DFT results

- β-vanadia, vacant oxygen site (Va_O), site 2e at 0.68 0.25 0.0: DD-RSH-CAM (remark: further charges may be stable) transition level below conduction band (+2/+1) 2.75 eV
- orthorhombic Y₃GaS₂ (No. 71): DFT-r2SCAN states at the Fermi level per eV per atom of its element (Y 4d) 0.25, states at the Fermi level per eV per atom of its element (Ga 4s) 0.002, states at the Fermi level per eV per atom of its element (Ga 4p) 0.21, states at the Fermi level per eV per atom of its element (S 3p) 0.031
- rhombohedral ZrNi₃ (No. 166): DFT-r2SCAN resistivity times mean free path along worst axis 48.5 ×10⁻¹⁶ Ω m²
- LiAlGe (P4/nmm): DFT-r2SCAN bulk modulus 47 GPa
- MgZnSi2As4 (I-4), (001) surface, ending in half a plane of As over ZnSi, from the bulk band edges: DFT-HSE06 surface electron affinity 3.95 eV
- wurtzite-stannite Cu₂HgSiS₄, free holes: r2SCAN + spin-orbit coupling (remark: The undoped crystal's own electrons and holes change the coefficient by 10 μV/K or more up to 10¹⁸ per cm³ at 600 K and up to 10¹⁹ at 900 K, and the second set's often at heavier doping and lower temperature too. Those values, of which some even have their sign reversed, hang on the gap, and on giving electrons and holes the same relaxation time. r2SCAN usually makes a gap too narrow. HSE06 gives these bands a gap of 1.64 eV) highest power factor over relaxation time (with a coefficient of at least 100 microvolt per K, 300 K) 9.5 ×10¹⁰ W/(m K² s)
- LaAuAsO (P4/nmm): DFT-r2SCAN interband ε2 (0.5 eV) 26, interband ε2 (0.75 eV) 21, interband ε2 (1 eV) 4.6, interband ε2 (1.25 eV) 1.8, interband ε2 (1.5 eV) 1.4, interband ε2 (2 eV) 0.62
- orthorhombic Pd₅Cd (No. 65): DFT-PBEsol density of states within about 0.2 eV of the Fermi level 1.135 states/eV per atom, shear modulus (Hill average) 55.75 GPa, Young's modulus (Hill average) 151.6 GPa, Poisson's ratio (Hill average) 0.360, longitudinal speed of sound in a polycrystal 4.644 km/s, transverse speed of sound in a polycrystal 2.175 km/s
- trigonal LaMgPd₂P₂ (No. 164): DFT-r2SCAN colour CIELAB (L*) 65, colour CIELAB (a*) -4, colour CIELAB (b*) -2, colour CIELAB (C*) 4
- MgSi9C9 (P3m1): DFT-PBEsol formation energy -0.23 eV/atom
- half-Heusler MgNiBi: DFT-r2SCAN mean Bader basin volume (Mg) 6.5 Å³, mean Bader basin volume (Ni) 20.1 Å³, mean Bader basin volume (Bi) 33.0 Å³
- cubic CrCoNiGa (No. 216): DFT-r2SCAN states at the Fermi level per eV per atom of its element (Cr 3d) 1.14, states at the Fermi level per eV per atom of its element (Co 3d) 0.31, states at the Fermi level per eV per atom of its element (Ni 3d) 0.17, states at the Fermi level per eV per atom of its element (Ga 4s) 0.046, states at the Fermi level per eV per atom of its element (Ga 4p) 0.11
- F-43m InP(110) covered by Fddd Sc₂S₃(001): r2SCAN+rVV10 work of separation 0.487 J/m², shortest distance across 2.73 Å, interface dipole -0.313 eV
- BaPb14Ti16SnO48 (P4mm): DFT-HSE06 theoretical band gap 2.55 eV
- tetragonal Ni₅PdAl₂ (No. 139): SCAN+rVV10 density of states within about 0.2 eV of the Fermi level 0.549 states/eV per atom, spin polarisation near the Fermi level -62.03 %, largest spin moment on one atom 0.388 μB
- film of Rh on Ga₂AsSb(110): r2SCAN with HSE06 band edges (remark: this method failed a lab check: a barrier's change between two contacts on one III–V crystal; this method failed a lab check: a barrier's change between two nitrides or other such compounds on Si or Ge) electron barrier 0.151 eV, hole barrier 0.260 eV
- tetragonal Ba(O₂)₄ (No. 87): DFT-r2SCAN formation energy -0.58 eV/atom
- orthorhombic InSb(P₂O₇)₂(001) surface (No. 33), outermost layer 2 O, subsurface O, from the bulk band edges: DFT-HSE06 surface ionization energy 11.07 eV
- Sc5P4Se (I4/m): DFT-r2SCAN net magnetic moment 0.00 μB/atom
- Sn3S4Se2 (P3m1): PBEsol+SOC mean electron effective mass 0.38 m_e
- hexagonal YF₃ (yttrium trifluoride) (No. 176), titanium-on-yttrium substitution (Ti_Y): r2SCAN with HSE06 band edges (remark: further charges may be stable) unpaired electrons (charge +1) 0.00, unpaired electrons (charge 0) 1, unpaired electrons (charge -1) 2, unpaired electrons (charge -3) 2
- ordered Hf₀.₅Zr₀.₅O₂ (No. 4): DFT-r2SCAN hole mass (at 2° from the normal to the ab plane) 1.2 m_e, hole mass (along b) 2.7 m_e, hole mass (at 2° from a) 7.6 m_e
- rhombohedral Ba₂AuAs (No. 166): DD-RSH-CAM theoretical band gap 1.12 eV
- triclinic RuMo₂Se₄ (No. 2): DFT-r2SCAN electron density of states mass 2.1 m_e, effective density of conduction states at 300 K 7.8e+19 per cm³, distance to the next conduction band 0.21 eV, hole mass 1.0 m_e, hole density of states mass 1.5 m_e, effective density of valence states at 300 K 4.8e+19 per cm³